When tetragonal Ru2NiYB in P4/mmm is calculated with r²SCAN, the energy above the convex hull is 70 meV per atom, the E_coh per atom is 5.88 eV per atom, the total DOS at the Fermi energy is 0.66 per eV per atom, the bare electronic specific heat coefficient γ is 7.75 mJ/(mol K²) and the density is 8.62 g cm⁻³. When tetragonal PdFeCaGe2 in I-4m2 is calculated with r²SCAN, the energy above the convex hull is 61 meV per atom, the E_coh per atom is 4.22 eV per atom, the total DOS at the Fermi energy is 0.42 per eV per atom, the bare electronic specific heat coefficient γ is 5.00 mJ/(mol K²) and the density is 6.35 g cm⁻³. We ran r²SCAN on Y10FeAl3 in P63/mmc and found that its energy above the convex hull is 32 meV per atom, its E_coh per atom is 4.23 eV per atom, its total DOS at the Fermi energy is 0.74 per eV per atom, its bare electronic specific heat coefficient γ is 24.6 mJ/(mol K²) and its density is 4.44 g cm⁻³. When tetragonal Pd4CoY5 in P4/mmm (on the lattice of Y5CoAg4) is calculated with PBEsol+DMFT, the γ is 28.05 mJ/(mol K²). When hexagonal GaPt2La in P63/mmc is calculated with r²SCAN, the energy above the convex hull is 47 meV per atom, the E_coh per atom is 5.61 eV per atom, the total DOS at the Fermi energy is 0.43 per eV per atom, the bare electronic specific heat coefficient γ is 4.04 mJ/(mol K²), the density is 11.97 g cm⁻³ and the formation energy with SOC is -1.041 eV per atom. We ran PBEsol+DMFT on the trigonal AgCo2 (10-10) surface in P-3m1 (4.5 Å film) and found that its γ is 70.50 mJ/(mol K²). We ran r²SCAN, harmonic on rhombohedral CuLuO2 in R-3m and found that its upper-to-lower edge frequency ratio of the lowest phonon band gap (r2SCAN, 1 if no gap) is 1.11, its r2SCAN-calculated energy of zero-point motion is 55.2 meV per atom and its phonon entropy at 298 K calculated with r2SCAN is 104.0 J/(mol K). We ran r²SCAN on monoclinic Pt2ScSi2 in C2/m and found that its energy above the convex hull is 58 meV per atom, its E_coh per atom is 5.94 eV per atom, its total DOS at the Fermi energy is 0.31 per eV per atom, its bare electronic specific heat coefficient γ is 3.65 mJ/(mol K²), its density is 9.89 g cm⁻³ and its formation energy with SOC is -0.979 eV per atom. We ran r²SCAN on tetragonal AlGa4Mn in I4/mcm and found that its energy above the convex hull is 83 meV per atom, its E_coh per atom is 3.07 eV per atom, its total DOS at the Fermi energy is 0.41 per eV per atom, its bare electronic specific heat coefficient γ is 5.76 mJ/(mol K²) and its density is 6.02 g cm⁻³. When Y6Bi2SbSe3 in C2/m is calculated with r²SCAN+rVV10, the energy above the convex hull is 19 meV per atom, the E_coh per atom is 5.12 eV per atom, the total DOS at the Fermi energy is 0.40 per eV per atom, the bare electronic specific heat coefficient γ is 11.4 mJ/(mol K²), the density is 6.71 g cm⁻³ and the formation energy with SOC is -1.612 eV per atom. We ran PBEsol+DMFT on hexagonal Ni3TiSc2 in P63/mmc and found that its γ is 12.072 mJ/(mol K²). When tetragonal Ga3IrCa in I4mm is calculated with r²SCAN, the energy above the convex hull is 88 meV per atom, the E_coh per atom is 4.10 eV per atom, the total DOS at the Fermi energy is 0.46 per eV per atom, the bare electronic specific heat coefficient γ is 5.45 mJ/(mol K²), the density is 7.63 g cm⁻³ and the formation energy with SOC is -0.549 eV per atom. When Ir3RuO8 in R-3 is calculated with PBEsol+DMFT, the γ is 33.67 mJ/(mol K²). We ran r²SCAN on tetragonal PtRh4Ni4 in I4/mmm and found that its energy above the convex hull is 37 meV per atom, its E_coh per atom is 5.12 eV per atom, its total DOS at the Fermi energy is 0.79 per eV per atom, its bare electronic specific heat coefficient γ is 16.83 mJ/(mol K²), its density is 12.13 g cm⁻³ and its formation energy with SOC is -0.003 eV per atom. When MnH2P2O7 in C2/c is calculated with r²SCAN+U, the vib. entropy (50 K) is 12 J/(mol K), the vib. entropy (100 K) is 47 J/(mol K), the vib. entropy (200 K) is 116 J/(mol K), the vib. entropy (298 K) is 176 J/(mol K), the vib. entropy (600 K) is 318 J/(mol K) and the vib. entropy (1000 K) is 448 J/(mol K). When MnPd6Ga3 in P21/m is calculated with r²SCAN, the energy above the convex hull is 54 meV per atom, the E_coh per atom is 4.21 eV per atom, the total DOS at the Fermi energy is 0.32 per eV per atom, the bare electronic specific heat coefficient γ is 7.5 mJ/(mol K²) and the density is 10.19 g cm⁻³. We ran PBEsol+DMFT on the (001) surface of Pt2Pd2Ni5 in C2/m (11.0 Å film) and found that its γ is 126.99 mJ/(mol K²). When Ag4Au4Sn in I4/mmm is calculated with r²SCAN, the energy above the convex hull is 38 meV per atom, the E_coh per atom is 3.21 eV per atom, the total DOS at the Fermi energy is 0.27 per eV per atom, the bare electronic specific heat coefficient γ is 5.85 mJ/(mol K²), the density is 13.69 g cm⁻³ and the formation energy with SOC is -0.044 eV per atom. When orthorhombic Al3CuSc3 in Imm2 is calculated with r²SCAN, the energy above the convex hull is 60 meV per atom, the E_coh per atom is 4.25 eV per atom, the total DOS at the Fermi energy is 0.66 per eV per atom, the bare electronic specific heat coefficient γ is 10.92 mJ/(mol K²) and the density is 3.53 g cm⁻³. When rhombohedral Zr7Sr2O16 in R-3 is calculated with r²SCAN, harmonic, the upper-to-lower edge frequency ratio of the lowest phonon band gap (r2SCAN, 1 if no gap) is 1.04, the r2SCAN-calculated energy of zero-point motion is 65.2 meV per atom and the phonon entropy at 298 K calculated with r2SCAN is 468 J/(mol K). We ran r²SCAN on cubic Ga2Ta3N in P4132 and found that its energy above the convex hull is 52 meV per atom, its E_coh per atom is 6.34 eV per atom, its total DOS at the Fermi energy is 0.26 per eV per atom, its bare electronic specific heat coefficient γ is 3.66 mJ/(mol K²), its density is 13.6 g cm⁻³ and its formation energy with SOC is -0.620 eV per atom. When Sr3Ni2Cu2As4 in P-3m1 is calculated with r²SCAN, the energy above the convex hull is 57 meV per atom, the E_coh per atom is 3.88 eV per atom, the total DOS at the Fermi energy is 0.37 per eV per atom, the bare electronic specific heat coefficient γ is 9.5 mJ/(mol K²) and the density is 5.81 g cm⁻³. We ran r²SCAN on TaVSn in I4mm and found that its energy above the convex hull is 94 meV per atom, its E_coh per atom is 5.32 eV per atom, its total DOS at the Fermi energy is 0.39 per eV per atom, its bare electronic specific heat coefficient γ is 2.76 mJ/(mol K²), its density is 11.15 g cm⁻³ and its formation energy with SOC is -0.030 eV per atom. When orthorhombic CuRhHf in Cmcm is calculated with r²SCAN, the energy above the convex hull is 34 meV per atom, the E_coh per atom is 5.83 eV per atom, the total DOS at the Fermi energy is 0.62 per eV per atom, the bare electronic specific heat coefficient γ is 4.35 mJ/(mol K²), the density is 12.08 g cm⁻³ and the formation energy with SOC is -0.603 eV per atom.